Calculations on C18H48Si4Sn (R3, no. 146) with r2SCAN+rVV10 yield a second-order elastic constant C15 of 0.7 GPa.
With HISS, we obtain for platinum ditelluride (P-3m1, no. 164) a DOS within ~0.2 eV of E_F of 0.283 states/eV per atom and a mean Fermi velocity ⟨v_F⟩ of 4.848 10⁵ m/s.
With r2SCAN+rVV10, we obtain for AlAuSrBa (R3m, no. 160) a Ba 5d partial density of states at the Fermi level per eV per Ba atom of 0.87, a Sr 4d partial density of states at the Fermi level per eV per Sr atom of 0.63, an Au 5d partial density of states at the Fermi level per eV per Au atom of 0.076 and an Al 3p partial density of states at the Fermi level per eV per Al atom of 0.85.
With r²SCAN, we obtain for PdCoFe2N (P4/mmm, no. 123) an EFG tensor eigenvalue V_zz for N of -0.56 ×10²¹ V/m², an EFG asymmetry parameter η at the N site of 0.00, a magnitude of the N quadrupole coupling constant of 0.274 MHz and a highest zero-field quadrupole resonance frequency of the N nuclei of 0.206 MHz.
With r2SCAN with HSE06 band edges, we obtain for the Ni(Cu) defect in Cu2AgPSe4 (I-42m, no. 121) a 0–0 transition energy for electron capture starting from charge state +1 of 0.74 eV, a relaxation energy for electron capture in charge state +1 of 0.12 eV, a mean phonon energy of the q → q − 1 electron-capture transition with q = +1 of 29 meV, a lower-bound estimate of the Huang–Rhys parameter S for electron trapping in charge state +1 of 4.2, a configuration-coordinate crossing-point barrier for electron capture by the +1 charge state of 0.79 eV and an emission peak energy for radiative electron capture in charge state +1 of 0.62 eV.
With r2SCAN+rVV10, we obtain for YPo (Fm-3m, no. 225) an ε_1 at 633 nm of -1.2 and an imaginary permittivity ε″ at 633 nm of 3.4.
With r²SCAN, we obtain for Au3Ni2La (P6/mmm, no. 191) a g(E_F) of 0.30 per eV per atom.
Calculations on PaNa3Ge2Se6 (C2/m, no. 12) with r2SCAN+rVV10 yield an electron effective mass at 9° from the a axis of 45 m_0.